Simulation summary

Formula	Symmetry	System	Method	Result
TiPt5Sb	P4/mmm	Mössbauer hyperfine parameters of 121Sb	r²SCAN	isomer shift against InSb (Sb) 1.99 mm/s; quadrupole coupling (Sb) 1.64 mm/s; field gradient Vzz (Sb) -3.73 ×10²¹ V/m²; field gradient's asymmetry (Sb) 0.00
AgSb	Cmcm	Mössbauer hyperfine parameters of 121Sb	r2SCAN+rVV10	isomer shift against InSb (Sb) -2.80 mm/s; quadrupole coupling (Sb) -2.77 mm/s; field gradient Vzz (Sb) 6.32 ×10²¹ V/m²; field gradient's asymmetry (Sb) 0.50
SbCl5	P63/mmc	Mössbauer hyperfine parameters of 121Sb	r2SCAN+rVV10	isomer shift against InSb (Sb) 4.31 mm/s; quadrupole coupling (Sb) 2.36 mm/s; field gradient Vzz (Sb) -5.38 ×10²¹ V/m²; field gradient's asymmetry (Sb) 0.00
AcCuSbH	P3m1	Mössbauer hyperfine parameters of 121Sb	r²SCAN	isomer shift against InSb (Sb) 2.01 mm/s; quadrupole coupling (Sb) 3.47 mm/s; field gradient Vzz (Sb) -7.91 ×10²¹ V/m²; field gradient's asymmetry (Sb) 0.00
TlAgSbBr5	C2/c	121Sb Mössbauer spectrum	r2SCAN+rVV10	isomer shift against InSb (Sb) -9.60 mm/s; quadrupole coupling (Sb) -2.55 mm/s; field gradient Vzz (Sb) 5.82 ×10²¹ V/m²; field gradient's asymmetry (Sb) 0.93
La6SbP2Se3	C2/m	Mössbauer hyperfine parameters of 121Sb	r2SCAN+rVV10	isomer shift against InSb (Sb) 1.12 mm/s; quadrupole coupling (Sb) -0.73 mm/s; field gradient Vzz (Sb) 1.67 ×10²¹ V/m²; field gradient's asymmetry (Sb) 0.27
Hf2GeSb	P63/mmc	Mössbauer hyperfine parameters of 121Sb	r²SCAN	isomer shift against InSb (Sb) 1.72 mm/s; quadrupole coupling (Sb) 1.10 mm/s; field gradient Vzz (Sb) -2.51 ×10²¹ V/m²; field gradient's asymmetry (Sb) 0.00
Mn3Co4Sb	I4/mmm	121Sb Mössbauer spectrum	r²SCAN	isomer shift against InSb (Sb) 3.72 mm/s; quadrupole coupling (Sb) -0.55 mm/s; field gradient Vzz (Sb) 1.25 ×10²¹ V/m²; field gradient's asymmetry (Sb) 0.00
La5Ge2Sb2	Cmce	121Sb Mössbauer spectrum	r2SCAN+rVV10	isomer shift against InSb (Sb) 1.12 mm/s; quadrupole coupling (Sb) -2.30 mm/s; field gradient Vzz (Sb) 5.24 ×10²¹ V/m²; field gradient's asymmetry (Sb) 0.95
Ag2CuSb	P4/mmm	Mössbauer hyperfine parameters of 121Sb	r²SCAN	isomer shift against InSb (Sb) -0.86 mm/s; quadrupole coupling (Sb) -1.58 mm/s; field gradient Vzz (Sb) 3.60 ×10²¹ V/m²; field gradient's asymmetry (Sb) 0.00
TaSb3S8	R-3m	121Sb Mössbauer spectrum	r2SCAN+rVV10	isomer shift against InSb (Sb) -4.17 mm/s; quadrupole coupling (Sb) 1.42 mm/s; field gradient Vzz (Sb) -3.25 ×10²¹ V/m²; field gradient's asymmetry (Sb) 0.48
LaZnSbO	R-3m	121Sb Mössbauer spectrum	r²SCAN	isomer shift against InSb (Sb) 1.47 mm/s; quadrupole coupling (Sb) -1.74 mm/s; field gradient Vzz (Sb) 3.98 ×10²¹ V/m²; field gradient's asymmetry (Sb) 0.00
La2Pd8Sb	Amm2	121Sb Mössbauer spectrum	r²SCAN	isomer shift against InSb (Sb) 2.04 mm/s; quadrupole coupling (Sb) -2.48 mm/s; field gradient Vzz (Sb) 5.65 ×10²¹ V/m²; field gradient's asymmetry (Sb) 0.72
La8Ga2Sb	C2/m	Mössbauer hyperfine parameters of 121Sb	r²SCAN	isomer shift against InSb (Sb) 1.16 mm/s; quadrupole coupling (Sb) 2.13 mm/s; field gradient Vzz (Sb) -4.87 ×10²¹ V/m²; field gradient's asymmetry (Sb) 0.75
InAl3Sb4	P-43m	Mössbauer hyperfine parameters of 121Sb	r2SCAN+rVV10	isomer shift against InSb (Sb) 1.22 mm/s; quadrupole coupling (Sb) -1.20 mm/s; field gradient Vzz (Sb) 2.73 ×10²¹ V/m²; field gradient's asymmetry (Sb) 0.00
Sn2SbTe4	Cmmm	Mössbauer hyperfine parameters of 121Sb	r2SCAN+rVV10	isomer shift against InSb (Sb) -6.21 mm/s; quadrupole coupling (Sb) -1.22 mm/s; field gradient Vzz (Sb) 2.78 ×10²¹ V/m²; field gradient's asymmetry (Sb) 0.96
Ba4SbPO	I4mm	121Sb Mössbauer spectrum	r2SCAN+rVV10	isomer shift against InSb (Sb) 1.28 mm/s; quadrupole coupling (Sb) 2.56 mm/s; field gradient Vzz (Sb) -5.85 ×10²¹ V/m²; field gradient's asymmetry (Sb) 0.00
LaCrSbO6	Cc	121Sb Mössbauer spectrum	r²SCAN	isomer shift against InSb (Sb) 7.66 mm/s; quadrupole coupling (Sb) -3.63 mm/s; field gradient Vzz (Sb) 8.29 ×10²¹ V/m²; field gradient's asymmetry (Sb) 0.32
MgHfSb	P4/nmm	Mössbauer hyperfine parameters of 121Sb	r²SCAN	isomer shift against InSb (Sb) 1.70 mm/s; quadrupole coupling (Sb) 3.01 mm/s; field gradient Vzz (Sb) -6.87 ×10²¹ V/m²; field gradient's asymmetry (Sb) 0.00
Er3Au3Sb4	I-43d	121Sb Mössbauer spectrum	r²SCAN	isomer shift against InSb (Sb) 0.48 mm/s; quadrupole coupling (Sb) 9.62 mm/s; field gradient Vzz (Sb) -21.9 ×10²¹ V/m²; field gradient's asymmetry (Sb) 0.00
NbNi9Sb2	P4/mmm	Mössbauer hyperfine parameters of 121Sb	r²SCAN	isomer shift against InSb (Sb) 3.21 mm/s; quadrupole coupling (Sb) -1.11 mm/s; field gradient Vzz (Sb) 2.54 ×10²¹ V/m²; field gradient's asymmetry (Sb) 0.00
La4InSb2	I-42d	Mössbauer hyperfine parameters of 121Sb	r2SCAN+rVV10	isomer shift against InSb (Sb) 1.19 mm/s; quadrupole coupling (Sb) -3.12 mm/s; field gradient Vzz (Sb) 7.12 ×10²¹ V/m²; field gradient's asymmetry (Sb) 0.37
Zr2ZnSb	P21/m	Mössbauer hyperfine parameters of 121Sb	r²SCAN	isomer shift against InSb (Sb) 2.19 mm/s; quadrupole coupling (Sb) 2.28 mm/s; field gradient Vzz (Sb) -5.21 ×10²¹ V/m²; field gradient's asymmetry (Sb) 0.39
Cs2SbH	Pnma	Mössbauer hyperfine parameters of 121Sb	r2SCAN+rVV10	isomer shift against InSb (Sb) 0.65 mm/s; quadrupole coupling (Sb) -20.90 mm/s; field gradient Vzz (Sb) 47.7 ×10²¹ V/m²; field gradient's asymmetry (Sb) 0.02
Ac2CuSbS5	Cmc21	Mössbauer hyperfine parameters of 121Sb	r²SCAN	isomer shift against InSb (Sb) -8.17 mm/s; quadrupole coupling (Sb) 5.58 mm/s; field gradient Vzz (Sb) -12.7 ×10²¹ V/m²; field gradient's asymmetry (Sb) 0.28
Y6MnSb2	P-62m	Mössbauer hyperfine parameters of 121Sb	r2SCAN+rVV10	isomer shift against InSb (Sb) 1.78 mm/s; field gradient's asymmetry (Sb) 0.00
Rb2CaPbSb2	Ibam	Mössbauer hyperfine parameters of 121Sb	r2SCAN+rVV10	isomer shift against InSb (Sb) 0.27 mm/s; quadrupole coupling (Sb) -7.71 mm/s; field gradient Vzz (Sb) 17.6 ×10²¹ V/m²; field gradient's asymmetry (Sb) 0.95
K2LiSbO4	I-4	Mössbauer hyperfine parameters of 121Sb	r²SCAN	isomer shift against InSb (Sb) 6.08 mm/s; quadrupole coupling (Sb) -1.62 mm/s; field gradient Vzz (Sb) 3.70 ×10²¹ V/m²; field gradient's asymmetry (Sb) 0.00
Cs3InSb2	Ibam	Mössbauer hyperfine parameters of 121Sb	r2SCAN+rVV10	isomer shift against InSb (Sb) 0.34 mm/s; quadrupole coupling (Sb) 11.52 mm/s; field gradient Vzz (Sb) -26.3 ×10²¹ V/m²; field gradient's asymmetry (Sb) 0.20
TlV2SbO8	Pnma	121Sb Mössbauer spectrum	r²SCAN	isomer shift against InSb (Sb) 8.99 mm/s; quadrupole coupling (Sb) -0.54 mm/s; field gradient Vzz (Sb) 1.24 ×10²¹ V/m²; field gradient's asymmetry (Sb) 0.25
FeSb2	I4/mcm	Mössbauer hyperfine parameters of 121Sb	r²SCAN	isomer shift against InSb (Sb) -2.35 mm/s; quadrupole coupling (Sb) 3.88 mm/s; field gradient Vzz (Sb) -8.84 ×10²¹ V/m²; field gradient's asymmetry (Sb) 0.15
Ca2Ni4Ge3Sb	P-4m2	121Sb Mössbauer spectrum	r²SCAN	isomer shift against InSb (Sb) 1.33 mm/s; quadrupole coupling (Sb) 8.79 mm/s; field gradient Vzz (Sb) -20.0 ×10²¹ V/m²; field gradient's asymmetry (Sb) 0.00